Ruddlesden-Popper Sr<sub>3</sub>Mn<sub>2</sub>O<sub>7</sub> was studied in DFT-PBEsol, where its unit cell volume equals 286.0 Å³ and its number of formula units Z equals 2.
Ti (space group Fm-3m) was studied in DFT-r2SCAN, where its unit cell volume equals 69.34 Å³ and its number of atoms in the cell equals 4.
Within N12, AuRhO2 (space group P63/mmc) is found to have a volume of the conventional unit cell of 100.5 Å³ and a number of formula units Z of 2.
Within PBEsol+U, CuAgBi<sub>2</sub>O<sub>4</sub> (copper silver bismuth oxide) (space group C2/m, #12) is found to have a unit cell volume of 274.1 Å³, a number of formula units Z of 2 and a volume per atom of 17.13 Å³.
Within r²SCAN+U, NiMoO<sub>3</sub> (nickel molybdenum oxide) (space group P1, #1) is found to have a unit cell volume (80 atoms) of 897.6 Å³ and a volume per atom of 11.22 Å³.
Within DFT-r2SCAN, AgCuNiSn intermetallic (space group P2<sub>1</sub>/m, #11) is found to have a unit cell volume (Z = 2) of 120.4 Å³ and a volume per atom of 15.05 Å³.
VMoAs<sub>4</sub> (vanadium molybdenum arsenide) (space group Cm, #8) was studied in PET-OMat-S (machine-learned potential), where its conventional cell volume equals 200.5 Å³ and its number of atoms in the cell equals 12.
Within PET-OMAD-S (machine-learned potential), Si<sub>6</sub>C<sub>5</sub>Ge (space group Pmm2, #25) is found to have a unit cell volume of 139.5 Å³ and a number of formula units Z of 1.